First-principles data

We ran r2SCAN meta-GGA on Ni2TaSn (space group P63/mmc) and found that its ε″ (interband, 3 eV) is 21 and its ε″ (interband, 5 eV) is 11.

When Sn5BiSe6 (space group C2/m) is calculated with r2SCAN+rVV10, the ε″ (interband, 3 eV) is 17 and the ε″ (interband, 5 eV) is 3.6.

We ran r2SCAN meta-GGA on AlNi8Ge2 (space group C2/m) and found that its ε″ (interband, 0.5 eV) is 80, its ε″ (interband, 0.75 eV) is 50, its ε″ (interband, 1 eV) is 37, its ε″ (interband, 1.25 eV) is 30, its ε″ (interband, 1.5 eV) is 24 and its ε″ (interband, 2 eV) is 15.

When Al2La3Ge4 (space group C2/m) is calculated with r2SCAN meta-GGA, the ε″ (interband, 3 eV) is 13 and the ε″ (interband, 5 eV) is 6.9.

When Sn3Zn3La2 (space group Pmmm) is calculated with r2SCAN meta-GGA, the ε″ (interband, 0.5 eV) is 90, the ε″ (interband, 0.75 eV) is 50, the ε″ (interband, 1 eV) is 34, the ε″ (interband, 1.25 eV) is 35, the ε″ (interband, 1.5 eV) is 32 and the ε″ (interband, 2 eV) is 21.

We ran r2SCAN+rVV10 on SnLaSe (space group P4/nmm) and found that its ε″ (interband, 0.5 eV) is 4.8, its ε″ (interband, 0.75 eV) is 3.8, its ε″ (interband, 1 eV) is 4.5, its ε″ (interband, 1.25 eV) is 14, its ε″ (interband, 1.5 eV) is 5.6 and its ε″ (interband, 2 eV) is 3.9.

We ran r2SCAN meta-GGA on PdNbGe (space group Pnma) and found that its ε″ (interband, 3 eV) is 15 and its ε″ (interband, 5 eV) is 10.

We ran r2SCAN meta-GGA on SnAu3Sb2 (space group I4/mmm) and found that its ε″ (interband, 0.5 eV) is 72, its ε″ (interband, 0.75 eV) is 54, its ε″ (interband, 1 eV) is 51, its ε″ (interband, 1.25 eV) is 75, its ε″ (interband, 1.5 eV) is 39 and its ε″ (interband, 2 eV) is 22.

When Au4Mg2Sr (space group I4/mmm) is calculated with r2SCAN meta-GGA, the ε″ (interband, 3 eV) is 7.9 and the ε″ (interband, 5 eV) is 4.3.

When Al9Rh2La (space group I41/amd) is calculated with r2SCAN meta-GGA, the ε″ (interband, 0.5 eV) is 97, the ε″ (interband, 0.75 eV) is 58, the ε″ (interband, 1 eV) is 47, the ε″ (interband, 1.25 eV) is 33, the ε″ (interband, 1.5 eV) is 28 and the ε″ (interband, 2 eV) is 26.

We ran r2SCAN meta-GGA on Sn4ZnIr3Ba2 (space group P-4m2) and found that its ε″ (interband, 3 eV) is 7.3 and its ε″ (interband, 5 eV) is 6.7.

We ran r2SCAN meta-GGA on In2ZrY (space group P4/mmm) and found that its ε″ (interband, 3 eV) is 15 and its ε″ (interband, 5 eV) is 10.

We ran r2SCAN meta-GGA on ScIr5P (space group P4/mmm) and found that its ε″ (interband, 3 eV) is 24 and its ε″ (interband, 5 eV) is 12.

When Au4MgY2La (space group R-3m) is calculated with r2SCAN meta-GGA, the ε″ (interband, 3 eV) is 7.3 and the ε″ (interband, 5 eV) is 6.3.

When SnAuTi4C2 (space group P-6m2) is calculated with r2SCAN meta-GGA, the ε″ (interband, 0.5 eV) is 36, the ε″ (interband, 0.75 eV) is 44, the ε″ (interband, 1 eV) is 54, the ε″ (interband, 1.25 eV) is 33, the ε″ (interband, 1.5 eV) is 23 and the ε″ (interband, 2 eV) is 22.

When Au2PtCa (space group P4/mmm) is calculated with r2SCAN meta-GGA, the ε″ (interband, 0.5 eV) is 45, the ε″ (interband, 0.75 eV) is 49, the ε″ (interband, 1 eV) is 46, the ε″ (interband, 1.25 eV) is 38, the ε″ (interband, 1.5 eV) is 31 and the ε″ (interband, 2 eV) is 16.